{"formula": "Sr2Pd3Bi4", "sg": "Fmmm", "xc": "r2SCAN+rVV10", "field gradient Vzz (Sr) [×10²¹ V/m²]": 5.76, "field gradient's asymmetry (Sr)": 0.41, "quadrupole coupling size (Sr) [MHz]": 42.5, "highest NQR line (Sr) [MHz]": 6.99, "field gradient Vzz (Bi) [×10²¹ V/m²]": -24.6, "field gradient's asymmetry (Bi)": 0.68}